Computed values

Task: estimate the r²SCAN result for rhombohedral Ti$_2$W$_3$ in R$\bar{3}$m.
Answer: atomic volume 16.0 Å^3/atom